Simulation summary

Formula & Symmetry & Theory & Result \\
\hline
Cs$_2$PdHgCl$_6$ & No. 139 & PBE & conventional cell volume (Z = 2) 644.5 Å³; volume per atom 32.22 Å³ \\
trifluorosulfonium tetrafluoroborate & No. 36 & r2SCAN+rVV10 & conventional cell volume (36 atoms) 529.2 Å³ \\
Pb3TiO5 & P21/m & r2SCAN & conventional cell volume (18 atoms) 297.7 Å³; volume per atom 16.54 Å³ \\
Mg$_2$Co$_3$Ga & No. 166 & SevenNet-l3i5 (machine-learned potential) & conventional cell volume (hexagonal axes, Z = 3) 252.5 Å³ \\
Sn$_5$C$_7$Si$_4$ & No. 156 & PET-OMAD-S (machine-learned potential) & conventional cell volume (16 atoms) 233.7 Å³ \\
SrCdZn$_2$Sn & No. 44 & r2SCAN & conventional cell volume 235.9 Å³; number of atoms in the cell 10; volume per atom 23.59 Å³ \\
fcc silver & - & PBEsol, at 300 K with vibrations, on the crystal relaxed again in that & conventional cell volume 67.72 Å³; number of atoms in the cell 4 \\
Cu$_2$SeS & No. 156 & r2SCAN & conventional cell volume (12 atoms) 217.6 Å³ \\